crystal & space group & case & theory & remark & result \\
\hline
orthorhombic CuCoVO4(OH) & #19 & - & r²SCAN & - & density 4.55 g/cm^3; ΔE vs. competing phases 49 meV/atom; cohesive energy (E_coh) 4.90 eV atom⁻¹ \\
Sm2O2Te & I4/mmm & - & r²SCAN & - & optical permittivity ε_opt 6.30; ionic contribution to the dielectric constant 14.3; refractive index 2.51; birefringence Δn 0.265; below-bandgap Fresnel reflectance 0.185; electronic polarisability 15.6 Å³ per formula unit \\
rhombohedral Ba3GdInS6 (05-54) & #167 & outermost layer S, subsurface S and S & r2SCAN+rVV10 & - & μ_loc (topmost Gd atoms) 6.95 Bohr magnetons \\
tetragonal CS2 (carbon disulphide) & #136 & - & r2SCAN+rVV10+SOC & doubtful & average electron effective mass 1.14 m₀ \\
a-Si0.32B0.53C0.15 (ρ = 2.195 g/cm³) & - & - & r2SCAN+rVV10 & a learned potential made the glass & Young's modulus E 166.336 GPa; average bond distance 1.925 Å; ΔE_f 0.367 eV atom⁻¹; P -7.053 GPa \\
LaHfNO2 & I212121 & at 2.5 GPa & PET-OMat-S+D3(BJ) (machine-learned potential) & - & mean atomic volume 13.6 A^3/atom \\
trigonal MgIrF6 & #149 & - & r²SCAN & - & antiferromagnetic transition temperature 6.2 K; magnetic transition temperature (MFA) 18 K; Curie–Weiss temperature -16 K; magnon band width 9.8 meV; spin-wave velocity along the fastest direction 6.2 km s⁻¹; lowest magnon propagation speed 1.2 km s⁻¹ \\
crystalline Hf3TaN4 on amorphous HfSiO4 with 4.5 O/nm² between them & - & - & r²SCAN & a learned potential made the glass; this method failed its lab check & eWF 4.315 eV \\
rhodonite (manganese metasilicate) & - & - & r2SCAN+U & - & valence band effective density of states N_v at 300 K 9.6e+20 cm^-3; valence-band separation E_v1 − E_v2 within the VBM spin channel 0.01 eV; separation of the valence-band edges of the two spin channels 0.00 eV \\
trigonal CaAl2C2 & #164 & - & DFT-LDA & - & theoretical bandgap 0.73 eV \\
monoclinic Bi3In5S12 & #12 & free holes & r2SCAN + spin-orbit coupling & - & 900 K Seebeck coefficient when doped to 1e+18 carriers per cubic centimeter 725 uV/K; 900 K Seebeck coefficient when doped to 1e+19 carriers per cubic centimeter 534 uV/K; 900 K Seebeck coefficient when doped to 1e+20 carriers per cubic centimeter 336 uV/K; 900 K Seebeck coefficient when doped to 1e+21 carriers per cubic centimeter 146 uV/K \\
monoclinic C8H14O6 & #4 & - & HSE & - & theoretical bandgap 7.46 eV \\
rhombohedral cadmium metastannate & - & -1.2% [1-100] uniaxial strain & r2SCAN+D3(BJ)-ATM & - & average electron effective mass 0.21 m₀ \\
tetragonal InGaBi & #107 & - & r2SCAN+rVV10 & - & Re ε_r at 633 nm wavelength -32; Im(ε) at 633 nm 35 \\
monoclinic RaGeS3 & #14 & - & HSE & - & min[E_CB2(k) − E_CB1(k)] for k near the CBM (HSE06, up to 5 eV) 0.10 eV \\
tetragonal Y2Pt4In3Si & #115 & - & r²SCAN & - & imaginary part of the interband dielectric function at 3 eV 11; imaginary part of the interband dielectric function at 5 eV 7.2 \\
cubic CaF2 (calcium fluoride) & #225 & V_F center & HSE & - & PL band width W(300 K) for hole capture by the 0 state 0.81 eV \\
trigonal Rb2PdC2 & #164 & free holes & HSE06 + spin-orbit coupling & - & 900 K Seebeck coefficient when doped to 1e+18 carriers per cubic centimeter 800 uV/K; 900 K Seebeck coefficient when doped to 1e+19 carriers per cubic centimeter 601 uV/K; 900 K Seebeck coefficient when doped to 1e+20 carriers per cubic centimeter 403 uV/K; 900 K Seebeck coefficient when doped to 1e+21 carriers per cubic centimeter 204 uV/K \\
rhombohedral NaMgP & #166 & - & GGA-PBEsol & - & lowest optical-branch frequency at the BZ center (negative for an imaginary mode) 122.3 1/cm; direction-averaged lattice contribution to the thermal conductivity at 300 K 5.959 W/m-K; κ_ph(300 K) perpendicular to the c axis 6.752 W/m-K; c-axis κ_lat at 300 K 4.372 W/m-K; average κ_L at 300 K (isotopically pure) 6.001 W/m-K \\
rhombohedral CaZn(CO3)2 & #148 & free holes & HSE06 + spin-orbit coupling & - & 600 K Seebeck coefficient when doped to 1e+18 carriers per cubic centimeter 819 uV/K; 600 K Seebeck coefficient when doped to 1e+19 carriers per cubic centimeter 621 uV/K; 600 K Seebeck coefficient when doped to 1e+20 carriers per cubic centimeter 423 uV/K; 600 K Seebeck coefficient when doped to 1e+21 carriers per cubic centimeter 228 uV/K \\
monoclinic ordered Hf0.5Zr2.5C2 & #12 & - & MACE-MPA-0 (machine-learned potential) & - & bulk elastic modulus 170 GPa \\
orthorhombic Sr2NiRhIn4 & #38 & - & r²SCAN & metallic, and in good metals electrons carry most of the heat & ratio of bulk to shear moduli (K/G) 1.83; longitudinal sound velocity v_L 3.65 km s⁻¹; transverse sound velocity 2.05 km s⁻¹; average acoustic velocity 2.28 km s⁻¹; θ_Debye 236 K; minimum lattice thermal conductivity κ_min 0.52 W/m-K \\
orthorhombic trilithium hexafluoroaluminate & - & - & r²SCAN & - & density 2.87 g/cm^3; ΔE vs. competing phases -21 meV/atom; cohesive energy (E_coh) 4.83 eV atom⁻¹ \\
ML Bi2Te3/NbSe2 interface & - & - & r2SCAN+rVV10 & - & work of separation without relaxation 0.279 J m⁻²; interfacial spacing 3.376 Å; contact work function 5.805 eV; vacuum level shift on adding the 2D layer -0.415 eV \\
monoclinic Y2Se3 (yttrium sesquiselenide) & #15 & - & r2SCAN+rVV10 & - & theoretical minimum vertical gap between the valence and conduction bands 1.69 eV \\
tetragonal CsNaCd2P2 & #99 & - & mTASK & doubtful & average electron effective mass 0.28 m₀ \\
BaCa2RhO5 & Immm & - & r2SCAN shifted to the HSE06 gap & - & refractive index n along [100] at λ = 589 nm 1.25; real part of the refractive index for E ∥ b at 589 nm 2.13; n_c(589 nm) 2.03 \\
TiTaGaC & P-3m1 & -1.5% biaxial strain in the (0001) plane & GAM & - & mean atomic volume 13.5 A^3/atom \\
monoclinic La6As3P2Se & #12 & - & r2SCAN+rVV10 & metallic, and in good metals electrons carry most of the heat & ratio of bulk to shear moduli (K/G) 1.66; longitudinal sound velocity v_L 4.84 km s⁻¹; transverse sound velocity 2.80 km s⁻¹; average acoustic velocity 3.11 km s⁻¹; θ_Debye 303 K; minimum lattice thermal conductivity κ_min 0.62 W/m-K \\
AgAsO3 & R-3 & Cu substituting for Ag, 1 in 8 & OFR2 & doubtful: it includes the strain energy of another functional's geometry & energy of substitution 0.09 eV \\
hexagonal TiCuGa & #194 & - & r²SCAN & - & bulk elastic modulus 135 GPa \\
triclinic C12H10Cl2HgN2O4 & #2 & - & r2SCAN+rVV10 & - & lattice vibrational free energy at 50 K 186 meV/atom; lattice vibrational free energy at 100 K 184 meV/atom; lattice vibrational free energy at 200 K 176 meV/atom; lattice vibrational free energy at 298 K 164 meV/atom; lattice vibrational free energy at 600 K 106 meV/atom \\